With HSE06, we obtain for calcium magnesium sulfide (Ca₂MgS₃) (space group Immm) a unit cell volume of 255.5 Å³, a number of atoms in the cell of 12 and a volume per atom of 21.29 Å³.

With PET-MAD-S 1.6 (machine-learned potential), we obtain for HfNb3C2N2 (space group Cm) a cell volume V (Z = 2) of 179.2 Å³ and a volume per atom of 11.20 Å³.

With r²SCANh, we obtain for Be8Cd8Ge16SbP31 (space group P1) a cell volume of 1280 Å³ and a number of formula units Z of 1.

Calculations on intermetallic InAuPdSn (space group P3m1) with PBE yield a unit cell volume (4 atoms) of 87.49 Å³ and a volume per atom of 21.87 Å³.

Calculations on RbCaRu2O8 (space group P-3m1) with r2SCAN yield a conventional cell volume of 236.8 Å³ and a number of formula units Z of 1.

Calculations on BiCdO2Br (space group Cmcm) with r²SCAN+D4 yield a unit-cell volume of 381.4 Å³ and a number of formula units Z of 4.

Calculations on double perovskite barium magnesium tungstate with r²SCANh yield a unit-cell volume of 531.2 Å³, a number of atoms in the cell of 40 and a volume per atom of 13.28 Å³.

With r2SCAN, we obtain for silver magnesium nickel oxide (Ag₄MgNi₃O₈) (space group R3̄m) a unit-cell volume (hexagonal axes, Z = 3) of 545.8 Å³.

Calculations on intermetallic SrTiNi₂Bi₂ (space group R3m) with PBEsol yield a conventional cell volume (hexagonal axes, Z = 3) of 395.6 Å³ and a volume per atom of 21.98 Å³.

Calculations on cesium potassium sulfide (Cs₃KS₄) (space group Immm) with r²SCAN+rVV10 yield a volume of the unit cell of 586.6 Å³ and a number of atoms in the cell of 16.

With PBEsol, we obtain for cesium rubidium palladium selenide (Cs₃RbPd₂Se₄) (space group C2) a conventional cell volume of 611.2 Å³, a number of atoms in the cell of 20 and a volume per atom of 30.56 Å³.

Calculations on Al₃BPAsSb₂ (space group Amm2) with PBEsol+D3(BJ)-ATM yield a conventional cell volume of 350.8 Å³ and a number of atoms in the cell of 16.

Calculations on LiBa4Sb3O12 (space group Im-3m) with r²SCAN+rVV10 yield a conventional cell volume (Z = 2) of 554.4 Å³.

Calculations on calcium vanadium oxide (CaV₃O₅) (space group P2₁/m) with r²SCAN+U yield a unit cell volume (Z = 2) of 189.9 Å³.

Calculations on potassium rubidium titanium chloride (KRb₂TiCl₆) (space group R3̄) with PBEsol yield a unit cell volume (hexagonal axes) of 883.9 Å³ and a number of formula units Z of 3.

With PBEsol, we obtain for Sn2Te3Se (space group R-3m) a conventional cell volume (hexagonal axes, 36 atoms) of 1079 Å³.

With PBEsol, we obtain for lithium copper oxide (LiCu₇O₄) (space group C2/m) a volume of the conventional unit cell (24 atoms) of 298.7 Å³.

Calculations on CuAu-I AlGaAs₂ with optB88-vdW yield a unit cell volume (4 atoms) of 94.24 Å³ and a volume per atom of 23.56 Å³.

Calculations on L12 TiNi3 (space group Pm-3m) with PBEsol yield a unit cell volume (Z = 1) of 45.04 Å³.

Calculations on Heusler Co2MnGa (space group Fm-3m) with PBEsol yield a cell volume of 180.9 Å³ and a number of atoms in the cell of 16.

With r²SCAN+rVV10, we obtain for CuSr₂O₂ICl (space group I4mm) a cell volume (Z = 2) of 282.0 Å³.

Calculations on hafnium tin nitride (Hf₂SnN₄) (space group Cmcm) with PET-OMAD-S (machine-learned potential) yield a unit-cell volume of 335.8 Å³ and a number of formula units Z of 4.

Calculations on sodium cadmium selenide (Na₂CdSe₂) (space group Pbcn) with r²SCAN+rVV10 yield a unit cell volume of 527.4 Å³, a number of formula units Z of 4 and a volume per atom of 26.37 Å³.

Calculations on chalcopyrite magnesium silicon phosphide with r²SCAN+rVV10 yield a volume of the unit cell (Z = 4) of 331.7 Å³ and a volume per atom of 20.73 Å³.